Computed values

formula & symmetry & case & theory & result \\
\hline
zinc-blende AlN & - & - & Meep, on r2SCAN with the gap of HSE06 & wire-grid polarization extinction ratio (PER) at 365 nm 0.0 dB; wire-grid pass-axis transmission (365 nm) 96 % \\
NiTiF6 & R-3 & evaluated at temperature T = 600 K & r2SCAN+U & 50% thermal conductivity accumulation frequency at 100 nm grain size 80 cm⁻¹; 90% thermal conductivity accumulation frequency at 100 nm grain size 302 cm⁻¹ \\